Calculated properties

NaN3 (P4/mbm) / r²SCAN / density: 2.08 g/cm³ / energy above competing phases: 56 meV/atom / cohesive energy: 3.93 eV/atom [lab value: NaN3 (R-3m): density = 1.85 g/cm³ (298 K)]